Calculated properties

DFT-r2SCAN gives La2Mn2Cu15 in R-3m, #166 a ⟨q_Bader⟩(La) of 1.48 e, a ⟨q_Bader⟩(Mn) of 0.53 e and a ⟨q_Bader⟩(Cu) of -0.27 e.
r²SCAN+rVV10 predicts that C14H12N2NiO2 in P2_1/c, #14 has a ⟨q_Bader⟩(N) of -1.25 e, a ⟨q_Bader⟩(H) of 0.12 e, a ⟨q_Bader⟩(Ni) of 1.07 e, a ⟨q_Bader⟩(C) of 0.16 e and a ⟨q_Bader⟩(O) of -1.17 e.